- magnesium sesquicarbide (Mg₂C₃) (Pnnm, No. 58): r2SCAN volume of the unit cell (10 atoms) 125.3 Å³, volume per atom 12.53 Å³
- In2GaBP4 (Aem2): r2SCAN volume of the unit cell (Z = 4) 647.2 Å³
- B₅Bi₂As₂Sb (R3m, No. 160): r2SCAN conventional cell volume (hexagonal axes, 30 atoms) 518.5 Å³
- PtCuAl3 (Imm2): PET-OMat-S (machine-learned potential) volume of the unit cell (10 atoms) 146.4 Å³
- ZnGe(PO₄)₂ (C2/m, No. 12): HSE06 unit-cell volume 264.7 Å³, number of atoms in the cell 24
- indium gallium aluminum arsenide InGa₂Al₂As₅ (Cm, No. 8): PBEsol unit cell volume 487.7 Å³, number of formula units Z 2
- NbAs (P-6m2): PBEsol unit cell volume 34.26 Å³, number of atoms in the cell 2
- Ti₂MnRh₂NiGa₂ (P4̄m2, No. 115): PBEsol cell volume V 104.3 Å³, number of atoms in the cell 8